{"compound": "CdHg₂ZnS₄", "space_group": "#160", "method": "PET-OMat-S (machine-learned potential)", "lowest optical phonon frequency at Γ (imaginary shown as negative) [1/cm]": 23.29, "directionally averaged lattice thermal conductivity κL at room temperature [W/m-K]": 1.553, "phonon thermal conductivity κph in the plane normal to c at room temperature [W/m-K]": 1.809, "lattice thermal conductivity κL along c at room temperature [W/m-K]": 1.040, "direction-averaged lattice contribution to the thermal conductivity at room temperature with every element isotopically pure [W/m-K]": 1.565}
{"compound": "SnP₂O₆F₂", "space_group": "#147", "method": "r2SCAN+rVV10", "second-order elastic constant C11 [GPa]": 95.1, "second-order elastic constant C12 [GPa]": -2.8, "second-order elastic constant C13 [GPa]": 17.1, "second-order elastic constant C33 [GPa]": 33.2, "second-order elastic constant C44 [GPa]": 19.1, "second-order elastic constant C14 [GPa]": -7.9}
{"compound": "(112̄0)-oriented SnGe₄S₂Te₃ surface", "space_group": "#160", "system": "slab thickness = 8.1 Å", "method": "r2SCAN", "surface electron affinity (EA) [eV]": 3.95}
{"compound": "FrRb₄F₅", "space_group": "#12", "method": "r2SCAN", "calculated bandgap energy [eV]": 5.98}